First-principles data

* La$_2$WO$_6$ in Pmn2$_1$, #31, (0 1 0) surface plane, terminated by O over 2 O: DFT (r2SCAN) surface relaxation Δz of the outer O atoms (relative to the slab center, outward positive) 0.04 Å
* Sr2MnO3Cl in P4/nmm, (001) surface, ending in Cl over Sr: DFT (r2SCAN) surface relaxation Δz of the outer Cl atoms (relative to the slab center, outward positive) 0.04 Å
* 6H-zinc monosulfide, (21-30) surface plane, terminated by a half-occupied layer of ZnS over ZnS: DFT (r2SCAN) surface relaxation Δz of the outer Zn atoms (relative to the slab center, outward positive) -0.52 Å, surface relaxation Δz of the outer S atoms (relative to the slab center, outward positive) 0.09 Å
* Na$_3$GaS$_3$ in P2$_1$/c, #14, (1 0 -2) surface plane, terminated by Na over Na and 2 S: DFT (r2SCAN) surface relaxation Δz of the outer Na atoms (relative to the slab center, outward positive) -0.21 Å
* SmOs$_4$B$_4$ in P4$_2$/n, #86, (0 0 1) surface plane, terminated by Os$_2$B$_2$ over Sm: DFT (r2SCAN) surface relaxation Δz of the outer B atoms (relative to the slab center, outward positive) -0.16 Å, surface relaxation Δz of the outer Os atoms (relative to the slab center, outward positive) -0.16 Å
* YSn2 in Cmcm, (001) surface, ending in YSn2 over YSn2: DFT (r2SCAN) surface relaxation Δz of the outer Y atoms (relative to the slab center, outward positive) 0.05 Å
* La$_2$RuPd$_3$Ge$_4$ in P-4m2, #115, (1 1 2) surface plane, terminated by PdGe over La$_2$RuPdGe$_2$: DFT (r2SCAN) surface relaxation Δz of the outer Pd atoms (relative to the slab center, outward positive) -0.25 Å, surface relaxation Δz of the outer Ge atoms (relative to the slab center, outward positive) -0.15 Å
* C$_4$H$_4$BrCsN$_2$O$_3$ in P2$_1$/c, #14, (0 0 1) surface plane, terminated by H over O: r2SCAN+rVV10 surface relaxation Δz of the outer H atoms (relative to the slab center, outward positive) 0.07 Å